Simulation summary

B2NP (space group Amm2, No. 38); rVV10; conventional cell volume (24 atoms): 308.2 Å³